Calculated properties

With HSE12s, we obtain for CaPdAlSi2 [I-4m2] a unit cell volume of 175.5 Å³ and a number of atoms in the cell of 10.
With hybrid DFT (HSE06), we obtain for Ga27Sb26N [P1] a unit cell volume of 1510 Å³ and a number of formula units Z of 1.
Calculations on triclinic KBaPb$_2$Hf$_2$TiTaS$_{12}$ [P-1] with DFT (r2SCAN) yield a unit cell volume (40 atoms) of 936.4 Å³ and a volume per atom of 23.41 Å³.
Calculations on hexagonal SrAl [P6$_3$/mmc] with DFT (r2SCAN) yield a unit cell volume (8 atoms) of 297.6 Å³ and a volume per atom of 37.20 Å³.
With DFT (r2SCAN), we obtain for monoclinic Sc$_4$SbAsSe$_2$ [P2/m] a unit cell volume of 173.8 Å³ and a number of atoms in the cell of 8.
Calculations on trigonal Mg$_6$PdTi$_5$Br$_{36}$ [P321] with HSEsol yield a unit cell volume of 1397 Å³ and a number of atoms in the cell of 48.
Calculations on tetragonal Ti$_5$Be$_4$Zn [P4/mmm] with DFT (r2SCAN) yield a unit cell volume of 131.0 Å³ and a number of atoms in the cell of 10.
Calculations on hexagonal BaCuAs [P6$_3$/mmc] with vdW-DF3-opt1 yield a unit cell volume of 147.0 Å³ and a number of atoms in the cell of 6.
With DFT (r2SCAN), we obtain for tetragonal ZrO$_2$ [I4/m] a unit cell volume (24 atoms) of 390.0 Å³.
With r²SCAN+D3(BJ), we obtain for tetragonal ordered Ta$_2$Se$_{0.25}$S$_{0.75}$ [I4mm] a unit cell volume of 416.1 Å³ and a number of atoms in the cell of 24.
Calculations on monoclinic LiBaTaS$_4$ [P2$_1$/m] with r²SCAN+rVV10 yield a unit cell volume (14 atoms) of 358.1 Å³.
With DFT-PBEsol, we obtain for orthorhombic Sn$_3$SiO$_8$ [Pmm2] a unit cell volume of 265.7 Å³ and a number of formula units Z of 2.
Calculations on orthorhombic ordered HgSe$_{0.25}$S$_{0.75}$ [Pmm2] with DFT (LDA) yield a unit cell volume of 204.7 Å³ and a number of atoms in the cell of 8.
With DFT (r2SCAN), we obtain for tetragonal MoO$_2$ [I4/m] a unit cell volume of 900.0 Å³ and a number of formula units Z of 24.
With r²SCAN+U, we obtain for orthorhombic MgCr$_2$O$_4$ [Cmcm] a unit cell volume of 262.4 Å³, a number of atoms in the cell of 28 and a volume per atom of 9.370 Å³.
With DFT (r2SCAN), we obtain for monoclinic RaSrLuBiO$_6$ [Pc] a unit cell volume (20 atoms) of 306.6 Å³ and a volume per atom of 15.33 Å³.